Computed values

We ran r²SCAN on cubic RhLaSi (P2$_{1}$3) and found that its logarithmic moment ω$_{log}$ of the Eliashberg spectral function at the r2SCAN level is 11.9 meV and its λ$_{ep}$⟨(ħω)²⟩ with the r²SCAN functional is 106 meV². We ran r²SCAN on trigonal OsTh$_{4}$CSb$_{2}$ (P$\bar{3}$m1) and found that its logarithmic moment ω$_{log}$ of the Eliashberg spectral function at the r2SCAN level is 9.7 meV, its clean-limit London penetration depth (r2SCAN) is 99 nm, its clean-limit coherence length (r2SCAN) is 120 nm, its spread of SC gap Δ(k) over the FS, r2SCAN is 73 % and its λ$_{ep}$⟨(ħω)²⟩ with the r²SCAN functional is 136 meV². When tetragonal Ru$_{2}$Sc$_{2}$La$_{2}$KAs$_{2}$O$_{5}$ (I4/mmm) is calculated with r²SCAN, the logarithmic moment ω$_{log}$ of the Eliashberg spectral function at the r2SCAN level is 18.0 meV and the λ$_{ep}$⟨(ħω)²⟩ with the r²SCAN functional is 99 meV². We ran r²SCAN on Ag1 Bi2 Sm1 (P4/nmm, no. 129) and found that its logarithmic moment ω$_{log}$ of the Eliashberg spectral function at the r2SCAN level is 8.0 meV, its clean-limit London penetration depth (r2SCAN) is 48 nm, its clean-limit coherence length (r2SCAN) is 8447 nm and its λ$_{ep}$⟨(ħω)²⟩ with the r²SCAN functional is 36 meV².